{"compound": "CaPdPtIn5", "space_group": "Imm2", "method": "DFT (r2SCAN)", "stiffness coefficient c44 [GPa]": 32.0, "stiffness coefficient c55 [GPa]": 23.9, "stiffness coefficient c66 [GPa]": 33.0}
{"compound": "amorphous Si-B-Sr-O (cation ratio Si:B:Sr = 81:12:7)", "method": "r2SCAN with HSE06's shift", "remark": "a learned potential made the glass", "calculated band gap energy by the Tauc method [eV]": 7.261, "real part of the refractive index at 633 nm": 1.462}